{"compound": "CaCePd2As2", "space_group": "Pmma, no. 51", "method": "MACE-MPA-0 (machine-learned potential)", "volume of the conventional unit cell (12 atoms) [Å³]": 254.6}
{"compound": "greenockite (CdS)", "method": "PBEsol+D3(BJ)", "volume of the conventional unit cell [Å³]": 95.66, "number of formula units Z": 2, "volume per atom [Å³]": 23.92}
{"compound": "Pb2ScNbO6", "space_group": "R-3, no. 148", "method": "SevenNet-l3i5 (machine-learned potential)", "volume of the conventional unit cell (hexagonal axes) [Å³]": 413.4, "number of atoms in the cell": 30, "volume per atom [Å³]": 13.78}
{"compound": "SnGeSi4", "space_group": "P3m1", "method": "DFT (r2SCAN)", "volume of the conventional unit cell (Z = 2) [Å³]": 273.3, "volume per atom [Å³]": 22.78}